1. VPdAsO (P4/nmm, #129): r2SCAN meta-GGA crystal density 6.87 g/cm³
2. MgAl2Te2Se2 (C2): r2SCAN meta-GGA (remark: signs depend on the cell's orientation) second-order NLO tensor element d16 17.5 pm/V, second-order NLO tensor element d23 -15.5 pm/V, second-order NLO tensor element d14 2.96 pm/V, second-order NLO tensor element d22 2.58 pm/V
3. Li₅MgZnAs₃ (Cm, #8): ensemble Monte Carlo (on r2SCAN's valleys corrected by HSE06) drift velocity of electrons in an electric field of 100 kV/cm 0.93 10⁷ cm/s
4. Na₈SnSb₄ (Fd3̄m, #227): r2SCAN+rVV10 Na-projected mean phonon frequency 134 cm-1, Sn-projected mean phonon frequency 122 cm-1, Sb-projected mean phonon frequency 90 cm-1
5. IrC₆N₆H₃ (P3̄1m, #162): HSE06+BSE E_X (lowest bright state) 5.759 eV, n_BSE(589 nm) 1.787
6. Sc₃HfGeSi₇ (Pmm2, #25): r2SCAN meta-GGA rigidity modulus 80.0 GPa, Young's modulus E 190 GPa, Poisson's ratio 0.19, crystal density 4.80 g/cm³, B 95.2 GPa, universal anisotropy index A^U 0.87
7. RbTaSI₃Cl (P1, #1): DFT (PBEsol) bulk modulus K 9 GPa
8. C₁₄H₂₈Eu₂N₄O₂₄ (P1̄, #2): r2SCAN+rVV10 elastic constant C24 0.2 GPa, elastic constant C25 -1.7 GPa, elastic constant C26 1.2 GPa, elastic constant C34 -0.9 GPa, elastic constant C35 -5.9 GPa, elastic constant C36 -1.1 GPa